Computed values

We ran r2SCAN on RbAcNb2O7 (space group P4/mmm) and found that its mean Bader charge (Rb) is 0.90 e, its mean Bader charge (Ac) is 2.31 e, its mean Bader charge (Nb) is 2.83 e and its mean Bader charge (O) is -1.27 e.
When CsZn2SiAs3 (space group P42/mmc) is calculated with r2SCAN, the volume is 24.4 Å³ per atom.